DFT results

PBEsol+DMFT predicts that Sr₂CuPd₃P₄ (#115) has an electronic heat capacity coefficient γ of 9.53 mJ/(mol K²).
PBEsol+DMFT predicts that CuNi₄AlP (#123) (at the lattice parameters of PdNi₄AlP) has an electronic heat capacity coefficient γ of 8.267 mJ/(mol K²).
r²SCAN predicts that Ca₂Ag₃InGe₄ (#115) has an energy above hull of 87 meV/atom, a cohesive energy of 3.34 eV/atom, a states at Fermi level of 0.25 per eV per atom, an unenhanced Sommerfeld coefficient of 6.0 mJ/(mol K²) and a density of 6.32 g/cm³.
r²SCAN gives glassy WTiAl (atomic ratio W:Ti:Al = 63:19:18) (remark: a learned potential made the glass; some cells are partly ordered) a states at Fermi level of 0.69 per eV per atom and a bare Sommerfeld coefficient of 1.9 ×10⁻⁴ k_B/K per atom.
PET-MAD, harmonic, on a structure that the potential relaxed and DFT didn't predicts that Mg₄HfN₄ (#58) has a ratio of the lowest phonon gap's upper edge to its lower (1 if there is no gap) by a learned potential of 1, a zero-point energy by a learned potential of 70.8 meV per atom and a vibrational entropy at 298 K by a learned potential of 147.6 J/(mol K).
r²SCAN predicts that TiPdPtIn (F-43m) has an energy above hull of 70 meV/atom, a cohesive energy of 4.93 eV/atom, a states at Fermi level of 0.78 per eV per atom, an unenhanced Sommerfeld coefficient of 7.32 mJ/(mol K²), a density of 11.69 g/cm³ and a formation energy with spin-orbit coupling of -0.709 eV/atom.
r2SCAN+rVV10 predicts that La₂₁.₈Si₁₅.₂O₆₃ glass (remark: a learned potential made the glass) has a vibrational entropy at 300 K of 2.55 k_B per atom and a zero-point energy of 73.5 meV/atom.
r²SCAN predicts that Ca5Zn (P4/mmm) has an energy above hull of 12 meV/atom, a cohesive energy of 2.05 eV/atom, a states at Fermi level of 1.14 per eV per atom, an unenhanced Sommerfeld coefficient of 16.08 mJ/(mol K²) and a density of 2.01 g/cm³.
r²SCAN predicts that Rb₂AgPbF₆ (#87) has an energy above hull of 26 meV/atom, a cohesive energy of 3.61 eV/atom, a states at Fermi level of 0.16 per eV per atom, an unenhanced Sommerfeld coefficient of 3.8 mJ/(mol K²), a density of 5.36 g/cm³ and a formation energy with spin-orbit coupling of -2.331 eV/atom.
r²SCAN predicts that LaPdPtAl2 (P4/nmm) has an energy above hull of 0.0 meV/atom, a cohesive energy of 5.25 eV/atom, a states at Fermi level of 0.66 per eV per atom, an unenhanced Sommerfeld coefficient of 7.80 mJ/(mol K²), a density of 8.38 g/cm³ and a formation energy with spin-orbit coupling of -1.074 eV/atom.
PBEsol+DMFT gives Ca2RhN2 (I4/mmm) an electronic heat capacity coefficient γ of 10.205 mJ/(mol K²).
r²SCAN gives PbBi2CdO6 (R3) an isochoric heat capacity (50 K) of 58 J/(mol K), an isochoric heat capacity (100 K) of 115 J/(mol K), an isochoric heat capacity (200 K) of 184 J/(mol K), an isochoric heat capacity (298 K) of 214 J/(mol K), an isochoric heat capacity (600 K) of 239 J/(mol K) and an isochoric heat capacity (1000 K) of 246 J/(mol K).
r2SCAN+DMFT at 600 K with a fixed double counting gives L21 Co₂VAl a magnetic ions' share of the states at the poorer edge of the gap by DMFT, taken as 0 if there is no gap or a wide band sets it of 0.00 % and an electronic heat capacity coefficient by DMFT of 31.56 mJ/(mol K²).
r2SCAN, harmonic, at constant volume predicts that DyThNi₄ (#47) has a harmonic heat capacity at 298 K by r2SCAN of 144.0 J/(mol K).
Experimentally, In2O3 (Ia-3) has a heat capacity of 92 J/(mol K) (298.15 K). r²SCAN predicts that bixbyite diindium trioxide (In2O3) has an isochoric heat capacity (50 K) of 15.0 J/(mol K), an isochoric heat capacity (100 K) of 41.0 J/(mol K), an isochoric heat capacity (200 K) of 79.5 J/(mol K), an isochoric heat capacity (298 K) of 99.0 J/(mol K), an isochoric heat capacity (600 K) of 117.0 J/(mol K) and an isochoric heat capacity (1000 K) of 122.0 J/(mol K).
r²SCAN predicts that Co2TiGe (Fm-3m) has an isochoric heat capacity (50 K) of 13.2 J/(mol K), an isochoric heat capacity (100 K) of 49.6 J/(mol K), an isochoric heat capacity (200 K) of 82.0 J/(mol K), an isochoric heat capacity (298 K) of 91.2 J/(mol K), an isochoric heat capacity (600 K) of 97.6 J/(mol K) and an isochoric heat capacity (1000 K) of 98.8 J/(mol K).